With DFT-r2SCAN, we obtain for CaNi₄Sn (F4̄3m, no. 216) a formation energy from the elements of -0.15 eV per atom.

Calculations on TiAs (P6₃/mmc, no. 194) with DFT-r2SCAN yield an average linear CTE at 100 K of 5.0 ppm/K, an average linear CTE at 200 K of 8.5 ppm/K, an average linear CTE at 300 K of 9.6 ppm/K, an average linear CTE at 400 K of 10.0 ppm/K, an average linear CTE at 500 K of 10.3 ppm/K and an average linear CTE at 700 K of 10.6 ppm/K.

With DFT-r2SCAN, we obtain for Ba₄ZnIr₂O₁₀ (Cmc2₁, no. 36) a magnetic moment per atom of 0.00 μB/atom.

Calculations on LaYRh₂ (Amm2, no. 38) with DFT-r2SCAN yield a mean Bader charge on lanthanum atoms of 1.27 e, a mean Bader charge on yttrium atoms of 1.60 e and a mean Bader charge on rhodium atoms of -1.44 e.